crystal; symmetry; system; functional; result
rhombohedral HfSiC2; R3m; -2% uniaxial strain along [0001]; optB88-vdW; "E(ε) − E(0) 5.356 meV atom⁻¹; uniaxial normal stress (compression negative) -6.497 GPa"
zinc-blende BeS; F-43m; +3% uniaxial strain along [111], other dimensions held; GGA-PBEsol; "E(ε) − E(0) 7.439 meV atom⁻¹; uniaxial normal stress (compression negative) 5.813 GPa"
2H-SiC; -; +1.6% biaxial strain in the (11-20) plane; r2SCAN+D4; "E(ε) − E(0) 9.092 meV atom⁻¹; mean in-plane stress (negative in compression) 8.982 GPa"
rock-salt LiF; -; +1% biaxial strain in the (111) plane, other dimensions held; PBEsol+D3(BJ); "E(ε) − E(0) 0.827 meV atom⁻¹; mean in-plane stress (negative in compression) 1.950 GPa"
ScAlN2; R-3m; +2% uniaxial strain along [11-20]; PET-OMat-S (machine-learned potential); "E(ε) − E(0) 4.112 meV atom⁻¹; uniaxial normal stress (compression negative) 6.569 GPa"
Ruddlesden-Popper Sr2TiO4; I4/mmm; -3% biaxial strain in the (001) plane; rigid-ion Morse (force field); "E(ε) − E(0) 16.90 meV atom⁻¹; mean in-plane stress (negative in compression) -6.983 GPa"
trigonal SiGe; P-3m1; +2% biaxial strain in the (0001) plane; Tersoff (force field); "E(ε) − E(0) 10.28 meV atom⁻¹; mean in-plane stress (negative in compression) 3.758 GPa"
tetragonal Al2Ni3; P4/mmm; +2.25% biaxial strain in the (001) plane, other dimensions held; PET-OMat-S (machine-learned potential); "E(ε) − E(0) 11.71 meV atom⁻¹; mean in-plane stress (negative in compression) 6.754 GPa"
orthorhombic InBiO3; Pnma; +3% biaxial strain in the (001) plane; GGA-PBE; "E(ε) − E(0) 14.65 meV atom⁻¹; mean in-plane stress (negative in compression) 5.445 GPa"
hexagonal NbLiO2; P63/mmc; +0.75% biaxial strain in the (0001) plane; PET-MAD-S 1.6 (machine-learned potential); "E(ε) − E(0) 1.500 meV atom⁻¹; mean in-plane stress (negative in compression) 3.313 GPa"
rock-salt ZrN; -; -2% biaxial strain in the (001) plane; CHGNet 0.3.0 (machine-learned potential); "E(ε) − E(0) 7.842 meV atom⁻¹; mean in-plane stress (negative in compression) -6.342 GPa"
BiSbSe3; -; two-dimensional crystal, -1% biaxial strain in its plane; GGA-PBEsol; "E(ε) − E(0) 1.827 meV atom⁻¹; mean normal membrane stress (tension positive) -0.933 N/m"
trigonal ZnMgO2; P3m1; +2% biaxial strain in the (0001) plane, other dimensions held; rigid-ion Morse (force field); "E(ε) − E(0) 8.863 meV atom⁻¹; mean in-plane stress (negative in compression) 5.715 GPa"
β-quartz SiO2; -; +2.4% biaxial strain in the (0001) plane; Tersoff (force field); "E(ε) − E(0) 5.348 meV atom⁻¹; mean in-plane stress (negative in compression) 2.517 GPa"
zinc-blende ZnSe; F-43m; -2% biaxial strain in the (111) plane; RPBE; "E(ε) − E(0) 6.487 meV atom⁻¹; mean in-plane stress (negative in compression) -2.114 GPa"
tetragonal Pb2SnS3; I4/mmm; +0.75% uniaxial strain along [001]; AM05+SOC; "E(ε) − E(0) 0.563 meV atom⁻¹; uniaxial normal stress (compression negative) 0.976 GPa"